Simulation summary

| Formula | Symmetry | Method | Result |
|---|---|---|---|
| Hf3Pb2C2 | R-3m, #166 | DFT (r2SCAN) | unit cell volume (hexagonal axes) 399.2 Å³; number of formula units Z 3 |
| Zr3NbC2N2 | P-6m2, #187 | r2SCAN+D3(BJ)-ATM | unit cell volume (8 atoms) 95.94 Å³ |
| hcp platinum | P63/mmc, #194 | MS2 | unit cell volume 30.07 Å³; number of atoms in the cell 2 |
| wurtzite ZnTe | P63mc | DFT (r2SCAN) | unit cell volume 114.3 Å³; number of atoms in the cell 4 |